With r²SCAN+rVV10, we obtain for amorphous Hf67Al33 oxide (remark: a learned potential made the glass) a Cahill-Pohl minimum thermal conductivity at 300 K of 1.0 W/(m K), a Cahill-Pohl minimum thermal conductivity at high temperature of 1.1 W/(m K), a longitudinal speed of sound of 5.18 km/s and a transverse speed of sound of 2.72 km/s.

Calculations on Ba$_3$Ag$_4$In$_7$ (C2/m) with r2SCAN yield a formation energy of -0.39 eV per atom.

Calculations on Hf3Ge2 (P4/mbm) with r2SCAN yield an elastic constant (C11) of 284 GPa, an elastic constant (C12) of 65.5 GPa, an elastic constant (C13) of 93.1 GPa, an elastic constant (C33) of 220 GPa, an elastic constant (C44) of 108 GPa and an elastic constant (C66) of 79.3 GPa.

With r2SCAN, we obtain for Ga4Al2P5Sb (P3m1) a formation energy of -0.45 eV per atom.

Calculations on WNiRh (Imm2) with r2SCAN yield a plasma frequency of 5.67 eV, a rms Fermi velocity of 4.95 ×10⁵ m/s, a resistivity times mean free path of 7.97 ×10⁻¹⁶ Ω m², a lowest plasma frequency of 3.79 eV, a highest plasma frequency of 7.34 eV and a resistivity times mean free path along best axis of 4.82 ×10⁻¹⁶ Ω m².

With r²SCAN+U, we obtain for BiCu$_2$O$_3$ (C2/m) a spin polarisation at Fermi level of 100 %.

Calculations on K$_2$HfBr$_4$Cl$_2$ (C2/m) with r²SCAN+rVV10 yield a mean Bader charge (K) of 0.88 e, a mean Bader charge (Hf) of 2.38 e, a mean Bader charge (Br) of -0.68 e and a mean Bader charge (Cl) of -0.71 e.

With r2SCAN, we obtain for CaScF$_5$ (Immm) an energy above hull of 56 meV/atom, a cohesive energy of 5.70 eV/atom and a density of 2.68 g/cm³.

Calculations on La$_2$PdAl$_6$ (P$\bar{3}$m1) with optB88-vdW yield a density of states within about 0.2 eV of the Fermi level of 0.598 states/eV per atom.

With r²SCAN+U, we obtain for O3-type KCrO$_2$ a formation energy of -2.13 eV per atom.

With HSE06, we obtain for substitutional lithium on the zinc site adjacent to a zinc vacancy in wurtzite ZnO (P6$_3$mc) a transition level above valence band (-2/-3) of 2.01 eV and a transition level below conduction band (-2/-3) of 0.52 eV.

With r2SCAN, we obtain for Ba$_2$SH$_2$ (P$\bar{3}$m1) (under 6 GPa pressure) a lowest optical phonon at the zone centre (negative if imaginary) of 81.92 cm⁻¹, a mean electronic relative permittivity of 4.179, a long-wavelength refractive index (mean over directions) of 2.044 and a birefringence (extraordinary less ordinary index) of 0.009.